Computed values

Ba$_{2}$PtGe$_{3}$ (space group Fmmm) by r²SCAN => permittivity at 633 nm (ε1) 1.9, permittivity at 633 nm (ε2) 9.5
BaRh6Ga12 (space group R-3m) by r²SCAN => permittivity at 633 nm (ε1) -0.53, permittivity at 633 nm (ε2) 20
Pd$_{4}$CuAgAu$_{2}$ (space group P4/mmm) by r²SCAN => permittivity at 633 nm (ε1) -8.1, permittivity at 633 nm (ε2) 17
LaNiN (space group P4$_{2}$/mmc) by r²SCAN => permittivity at 633 nm (ε1) 4.3, permittivity at 633 nm (ε2) 15
MnRhGe (space group P$\bar{6}$2m) by r²SCAN => permittivity at 633 nm (ε1) 5.6, permittivity at 633 nm (ε2) 17
Sc$_{2}$Se (space group P6$_{3}$/mmc) by r²SCAN => permittivity at 633 nm (ε1) 3.6, permittivity at 633 nm (ε2) 11
Mg$_{2}$IrPt (space group P4/mmm) by r²SCAN => permittivity at 633 nm (ε1) -11, permittivity at 633 nm (ε2) 20
Ti2Ni2In (space group P4/mbm) by r²SCAN => permittivity at 633 nm (ε1) -2.5, permittivity at 633 nm (ε2) 29
Ca$_{3}$In$_{2}$Ga$_{4}$ (space group C2/m) by r²SCAN => permittivity at 633 nm (ε1) 1.0, permittivity at 633 nm (ε2) 28
TaWIr6 (space group P4/mmm) by r²SCAN => permittivity at 633 nm (ε1) 20, permittivity at 633 nm (ε2) 38
CuInSn (space group F$\bar{4}$3m) by r²SCAN => permittivity at 633 nm (ε1) -37, permittivity at 633 nm (ε2) 39
YMn2Ga2C (space group P4/mmm) by r²SCAN => permittivity at 633 nm (ε1) 0.01, permittivity at 633 nm (ε2) 24